Crystal & Symmetry & Case & Functional & Sommerfeld parameter γ [mJ/(mol K²)] \\
\hline
Pb2Mo2NO5 & P4/mmm & - & PBEsol+DMFT & 8.66 \\
(001)-oriented Nb2Ta surface & I4/mmm & thickness t = 4.9 Å & PBEsol+DMFT & 7.056 \\
Sc4IrCo3 & P4/mmm & - & PBEsol+DMFT & 12.640 \\
BaFeRhP2 & I-4m2 & - & PBEsol+DMFT & 5.575 \\
Co5Ag3 & Cmmm & - & PBEsol+DMFT & 284.32 \\
Co3Pd & Pm-3m & (111) surface, 8.3 Å film & PBEsol+DMFT & 152.96 \\
Ta2MoGe2Si4 & C2 & at 12 GPa & PBEsol+DMFT & 6.390 \\
ScTiCu4GaAl & P4/mmm & - & PBEsol+DMFT & 5.944 \\
Rh3Al & P63/mmc & - & PBEsol+DMFT & 7.860 \\
W2NiCoP4 & P-3m1 & under 1.5 GPa & PBEsol+DMFT & 7.616 \\
Ni6CrW & Pmm2 & [010] axis strained uniaxially by -1% & PBEsol+DMFT & 30.976 \\
ordered ScRu2Ga0.5In0.5 & P4/mmm & - & PBEsol+DMFT & 14.264 \\
Ni7Ta & Fm-3m & - & PBEsol+DMFT & 45.456 \\
CuNi & C2/m & - & PBEsol+DMFT & 8.772 \\
(110)-oriented Ni2Sc3Mg surface & P4/mmm & thickness t = 4.4 Å & PBEsol+DMFT & 11.106 \\
CoCrV2 & P4/mmm & - & PBEsol+DMFT & 16.616 \\